{"compound": "YbCu2", "space_group": "Imma", "method": "r²SCAN", "maximum ρλ over the transport axes [×10⁻¹⁶ Ω m²]": 17.2}
{"compound": "Ba2Ir3PtSb4", "space_group": "P-4m2", "method": "r²SCAN", "maximum ρλ over the transport axes [×10⁻¹⁶ Ω m²]": 69.1}
{"compound": "Co4Ir5", "space_group": "I4/mmm", "method": "r²SCAN", "maximum ρλ over the transport axes [×10⁻¹⁶ Ω m²]": 15.2}
{"compound": "CaPtInSn", "space_group": "C2/m", "method": "r²SCAN", "maximum ρλ over the transport axes [×10⁻¹⁶ Ω m²]": 27.4}
{"compound": "La2PtAl6", "space_group": "P-3m1", "method": "r²SCAN", "maximum ρλ over the transport axes [×10⁻¹⁶ Ω m²]": 20.4}
{"compound": "Sc3Zn", "space_group": "P63/mmc", "method": "r²SCAN", "maximum ρλ over the transport axes [×10⁻¹⁶ Ω m²]": 39.2}
{"compound": "NiTiTe2", "space_group": "Pmna", "method": "r2SCAN+rVV10", "maximum ρλ over the transport axes [×10⁻¹⁶ Ω m²]": 180}
{"compound": "Sc3MgO", "space_group": "Cmcm", "method": "r²SCAN", "maximum ρλ over the transport axes [×10⁻¹⁶ Ω m²]": 57.4}
{"compound": "La3Pd2Zn2Ge4", "space_group": "Immm", "method": "r²SCAN", "maximum ρλ over the transport axes [×10⁻¹⁶ Ω m²]": 71.0}
{"compound": "Rh4Ga3Ge", "space_group": "P4/mmm", "method": "r²SCAN", "maximum ρλ over the transport axes [×10⁻¹⁶ Ω m²]": 17.8}
{"compound": "MgRh2Ga", "space_group": "P4/mmm", "method": "r²SCAN", "maximum ρλ over the transport axes [×10⁻¹⁶ Ω m²]": 15.3}
{"compound": "ScMgGa2", "space_group": "Cmcm", "method": "r²SCAN", "maximum ρλ over the transport axes [×10⁻¹⁶ Ω m²]": 19.5}
{"compound": "Mg2ZrPd", "space_group": "Cmcm", "method": "r²SCAN", "maximum ρλ over the transport axes [×10⁻¹⁶ Ω m²]": 23.2}
{"compound": "TmHg3", "space_group": "P63/mmc", "method": "r²SCAN", "maximum ρλ over the transport axes [×10⁻¹⁶ Ω m²]": 14.3}
{"compound": "SrAgGa3", "space_group": "I4mm", "method": "r²SCAN", "maximum ρλ over the transport axes [×10⁻¹⁶ Ω m²]": 17.2}
{"compound": "Zr2CrCo3", "space_group": "R-3m", "method": "r²SCAN", "maximum ρλ over the transport axes [×10⁻¹⁶ Ω m²]": 15.0, "charge-current spin polarization Pj [%]": 17}
{"compound": "FeCuZn4", "space_group": "Cmmm", "method": "r²SCAN", "maximum ρλ over the transport axes [×10⁻¹⁶ Ω m²]": 12.1, "charge-current spin polarization Pj [%]": 66}
{"compound": "Nb2V5W4", "space_group": "P-1", "method": "r²SCAN", "maximum ρλ over the transport axes [×10⁻¹⁶ Ω m²]": 9.52}
{"compound": "Rh4Zn2InSn", "space_group": "P4/mmm", "method": "r²SCAN", "maximum ρλ over the transport axes [×10⁻¹⁶ Ω m²]": 21.6}
{"compound": "La6P2Se3S", "space_group": "C2/m", "method": "r2SCAN+rVV10", "maximum ρλ over the transport axes [×10⁻¹⁶ Ω m²]": 26.0}
{"compound": "SrCuRuO5", "space_group": "C2/c", "method": "r2SCAN+U", "maximum ρλ over the transport axes [×10⁻¹⁶ Ω m²]": 58.9, "charge-current spin polarization Pj [%]": 100}
{"compound": "La2ZnAl", "space_group": "Pmm2", "method": "r²SCAN", "maximum ρλ over the transport axes [×10⁻¹⁶ Ω m²]": 33.1}
{"compound": "Zr2AuGa2", "space_group": "P4/mbm", "method": "r²SCAN", "maximum ρλ over the transport axes [×10⁻¹⁶ Ω m²]": 61.6}
{"compound": "BaSrCuGe2Si", "space_group": "Fmmm", "method": "r²SCAN", "maximum ρλ over the transport axes [×10⁻¹⁶ Ω m²]": 149}